{"formula": "BaZn2O3", "sg": "Immm", "xc": "RPA@r²SCAN", "remark": "doubtful: it includes the strain energy of another functional's geometry", "ΔHf [eV per atom]": -2.1}
{"formula": "Ag2KPCl6", "sg": "R3", "xc": "PET-MAD-S 1.6 (machine-learned potential)", "ΔHf [eV per atom]": -0.9}
{"formula": "Li2NiP2", "sg": "P4/mbm", "xc": "r²SCAN", "ΔHf [eV per atom]": -0.7}
{"formula": "PuScAcO6", "sg": "P-31c", "xc": "r²SCAN", "ΔHf [eV per atom]": -3.3}
{"formula": "BiBaO2I", "sg": "Cmcm", "xc": "r²SCAN", "ΔHf [eV per atom]": -2.0}
{"formula": "MnMg2IBr5", "sg": "Cm", "xc": "r²SCAN+rVV10", "ΔHf [eV per atom]": -1.7}
{"formula": "kesterite-type ZnAg2GeSe4", "xc": "PBEsol", "ΔHf [eV per atom]": -0.3}
{"formula": "InPOTeSe2", "sg": "P1", "xc": "r²SCAN+D3(BJ)-ATM", "ΔHf [eV per atom]": -0.7}
{"formula": "Mo3Nb", "sg": "Fm-3m", "xc": "RPA@r²SCAN", "ΔHf [eV per atom]": -0.1}
{"formula": "Ga3Ag2Ba", "sg": "P6/mmm", "xc": "r²SCAN", "ΔHf [eV per atom]": -0.3}
{"formula": "La3Ca2Sb3", "sg": "P6_3/mcm", "xc": "r²SCAN+rVV10", "ΔHf [eV per atom]": -1.1}
{"formula": "In2PdY6", "sg": "P-62m", "xc": "MACE-MPA-0 (machine-learned potential)", "ΔHf [eV per atom]": -0.5}
{"formula": "V3Ba5O13", "sg": "P6_3/m", "xc": "r²SCAN", "ΔHf [eV per atom]": -3.0}
{"formula": "Hf4N3", "sg": "R3m", "xc": "r²SCAN", "ΔHf [eV per atom]": -1.6}
{"formula": "Zn2GeAs2I2", "sg": "P-4m2", "xc": "r²SCAN+rVV10", "ΔHf [eV per atom]": -0.4}
{"formula": "V4O7F5", "sg": "P1", "xc": "r²SCAN+U", "ΔHf [eV per atom]": -2.6}
{"formula": "ZnIrRhZr", "sg": "F-43m", "xc": "r²SCAN", "ΔHf [eV per atom]": -0.8}
{"formula": "Ta4ScC4", "sg": "P-3m1", "xc": "r²SCAN", "ΔHf [eV per atom]": -0.8}
{"formula": "CoSmO3", "sg": "Pnma", "xc": "r²SCAN+U", "ΔHf [eV per atom]": -2.5}
{"formula": "Rb2ThPaTe4", "sg": "P2/m", "xc": "r²SCAN+rVV10", "ΔHf [eV per atom]": -1.3}
{"formula": "Fe0.25Pb0.75Pt3", "sg": "Pm-3m", "case": "random alloy", "xc": "r²SCAN", "ΔHf [eV per atom]": -0.1}
{"formula": "Mg2SrAsSb", "sg": "P3m1", "xc": "PBEsol", "ΔHf [eV per atom]": -0.8}
{"formula": "Nb8LaO14", "sg": "Pbam", "xc": "r²SCAN", "ΔHf [eV per atom]": -2.8}
{"formula": "Sr2AuSb", "sg": "P4/mmm", "xc": "RPA@r²SCAN", "ΔHf [eV per atom]": -0.9}
{"formula": "AlPt4Sc2Si", "sg": "Amm2", "xc": "r²SCAN", "ΔHf [eV per atom]": -1.2}
{"formula": "SrPbAc2Ni2Ru2O12", "sg": "P-1", "xc": "r²SCAN", "ΔHf [eV per atom]": -2.1}
{"formula": "Bi3AsSe3", "sg": "P21/m", "xc": "r²SCAN+D4", "remark": "doubtful: it includes the strain energy of another functional's geometry", "ΔHf [eV per atom]": -0.3}
{"formula": "Mn4Co2Po", "sg": "Cmcm", "xc": "r²SCAN", "ΔHf [eV per atom]": -0.2}
{"formula": "In3MgCa3Sr", "sg": "R-3m", "case": "R-3m order with 50% unlike pairs", "xc": "r²SCAN", "ΔHf [eV per atom]": -0.5}
{"formula": "Sn0.881S0.119O2", "sg": "P4_2/mnm", "case": "random alloy", "xc": "r²SCAN", "ΔHf [eV per atom]": -1.7}
{"formula": "Sc2SnSe5", "sg": "C2/m", "xc": "r²SCAN+rVV10", "ΔHf [eV per atom]": -1.3}
{"formula": "GaCdPTe", "sg": "R3m", "xc": "HSE06", "remark": "doubtful: it includes the strain energy of another functional's geometry", "ΔHf [eV per atom]": -0.3}